Task: estimate the Boltzmann equation in PET-MAD, on a structure that the potential relaxed and DFT didn't result for Tl$_{2}$Cu$_{2}$SiSe$_{4}$ in Ibam (temperature: 300).
Answer: mean width of the phonons, as a share of their frequency, at 300 K by the Boltzmann equation in a learned potential 13.63 %